Simulation summary

Calculations on Cu2HgBr2ClI (No. 1) with DFT (LDA) (remark: doubtful: it includes the strain energy of another functional's geometry) yield a ΔE_mix vs. P1 Cu2HgBr3I and P1 Cu2HgCl3I of 0.286 meV per atom.